C40 NbSi2 [P6222] was studied in r2SCAN, where its ρλ along the worst axis equals 20.4 ×10⁻¹⁶ Ω m².
Within r2SCAN, Sc$_3$AsSe$_2$ [Immm, no. 71] is found to have a ρλ along the worst axis of 18.4 ×10⁻¹⁶ Ω m².
Within r2SCAN, LaPt4Zn [P-6m2] is found to have a ρλ along the worst axis of 18.0 ×10⁻¹⁶ Ω m².
Within r2SCAN, SrYIn$_4$O$_8$ [R3m, no. 160] is found to have a ρλ along the worst axis of 57.1 ×10⁻¹⁶ Ω m².
BaNiPdGe2 [I-4m2] was studied in r2SCAN, where its ρλ along the worst axis equals 32.2 ×10⁻¹⁶ Ω m².
Within r2SCAN, Au$_6$SnSb [I4/mmm, no. 139] is found to have a ρλ along the worst axis of 22.5 ×10⁻¹⁶ Ω m².
Within r2SCAN, Y$_2$Au$_3$Al$_5$ [Ibam, no. 72] is found to have a ρλ along the worst axis of 22.3 ×10⁻¹⁶ Ω m².
Within r2SCAN, YMgRh2Si2 [P-3m1] is found to have a ρλ along the worst axis of 18.4 ×10⁻¹⁶ Ω m².
Within r2SCAN, hexagonal Mg$_2$Ni is found to have a ρλ along the worst axis of 17.9 ×10⁻¹⁶ Ω m².
GdNi$_3$Al$_9$ [R32, no. 155] was studied in r2SCAN, where its ρλ along the worst axis equals 34.3 ×10⁻¹⁶ Ω m².
Within r²SCAN+U, SrFe$_4$Am$_3$O$_{12}$ [Pm, no. 6] is found to have a ρλ along the worst axis of 452 ×10⁻¹⁶ Ω m² and a spin polarization of the current of 100 %.
CrPt$_4$CuGa$_2$ [P4/mmm, no. 123] was studied in r2SCAN, where its ρλ along the worst axis equals 18.0 ×10⁻¹⁶ Ω m².
Within r2SCAN, Y3Nb3Ru10B4 [Amm2] is found to have a ρλ along the worst axis of 24.0 ×10⁻¹⁶ Ω m².
RuSbTe [Pmn2$_1$, no. 31] was studied in r2SCAN, where its ρλ along the worst axis equals 33.3 ×10⁻¹⁶ Ω m².
Within r2SCAN, CaIrAl [Pbcm] is found to have a ρλ along the worst axis of 55.9 ×10⁻¹⁶ Ω m².
Within r2SCAN, Ti$_8$Al$_4$CN$_3$ [P$\bar{3}$m1, no. 164] is found to have a ρλ along the worst axis of 30.3 ×10⁻¹⁶ Ω m².